Computed values

P4/nmm ZrSiS(001) on Ama2 Sr2SnS4(100) / r²SCAN+rVV10 / smallest cross-interface atomic separation 3.01 Å / interfacial dipole energy 0.48 eV
ZnAlAsS in R3m, Al vacancy, in the growth that favours it most / r²SCAN with HSE06 band edges / ΔE<sub>f</sub>(q = +3) with the Fermi energy at the VBM 1.96 eV / ΔE<sub>f</sub>(q = +2) with the Fermi energy at the VBM 2.76 eV / ΔE<sub>f</sub>(q = 0) with the Fermi energy at the VBM 3.49 eV / ΔE<sub>f</sub>(q = -1) with the Fermi energy at the VBM 4.17 eV / ΔE<sub>f</sub>(q = -2) with the Fermi energy at the VBM 5.23 eV / ΔE<sub>f</sub>(q = -3) with the Fermi energy at the VBM 7.13 eV
ε-tantalum(III) nitride in P-62m, no. 189, Zn in dilute solid solution / r2SCAN meta-GGA (remark: it replaces Ta; with a chemical potential of -1.69 eV for the replaced atom) / enthalpy of solution from the pure element 1.70 eV
WCu<sub>2</sub> in I4/mmm, no. 139, constrained to the TaCu<sub>2</sub> lattice / HSEsol / density of states within about 0.2 eV of the Fermi energy 0.423 states/eV per atom / avg. Fermi velocity v<sub>F</sub> 6.405 10⁵ m/s
(11-1)-oriented C<sub>6</sub>H<sub>12</sub>CaMnO<sub>12</sub> surface in C2/c, no. 15, outermost layer H (out of CaCH<sub>2</sub>O), subsurface O, HO (out of H<sub>2</sub>O), H (out of H<sub>2</sub>O), CaCHO (out of CaCH<sub>2</sub>O) and HO / r²SCAN+U+rVV10 / E<sub>SS</sub> − E<sub>V</sub> (filled surface states) 0.49 eV / tensile surface stress τ averaged over in-plane directions 0.2 N/m
Al<sub>8</sub>C<sub>2</sub>S<sub>7</sub>O in Cm, no. 8, (010)-plane biaxial strain: +1.5% / MS-PBEl / calculated electronic band gap 2.52 eV
Rb2IBrF2 in Cmcm / HISS / bulk modulus 16 GPa
Ca<sub>4</sub>Pd<sub>2</sub>Au<sub>5</sub> in P2/m, no. 10 / r2SCAN meta-GGA / Pd-site V<sub>zz</sub> 11.4 ×10²¹ V/m² / EFG asymmetry parameter η at the Pd site 0.41 / Pd quadrupolar coupling constant C<sub>Q</sub> (absolute value) 181 MHz / highest-frequency Pd NQR line 52.8 MHz
double perovskite Ba<sub>2</sub>HoSbO<sub>6</sub> / r2SCAN meta-GGA (remark: 4f levels left out) / energy above the ground-state hull 0.0 meV/atom / density 7.33 g/cm3 / formation energy with SOC -2.967 eV per atom
NaCeBrCl<sub>4</sub> in C2/m, no. 12 / r²SCAN+rVV10 / minimum cerium–chlorine bond distance d<sub>min</sub> 2.57 Å / minimum sodium–chlorine bond distance d<sub>min</sub> 2.73 Å / minimum cerium–bromine bond distance d<sub>min</sub> 2.87 Å
V<sub>7</sub>Fe in I4/mmm, no. 139 / r2SCAN meta-GGA / largest sphere-integrated spin magnetisation 1.39 Bohr magnetons
Mg<sub>3</sub>ZnS<sub>4</sub> in P-43m, no. 215, interstitial Mg (Mg<sub>i</sub>), Δμ at the growth limit of lowest defect ΔH<sub>f</sub> / r²SCAN with HSE06 band edges (remark: further charges may be stable) / ΔE<sub>f</sub>(q = +2) with the Fermi energy at the VBM -2.64 eV / ΔE<sub>f</sub>(q = +1) with the Fermi energy at the VBM 0.65 eV / ΔE<sub>f</sub>(q = 0) with the Fermi energy at the VBM 3.94 eV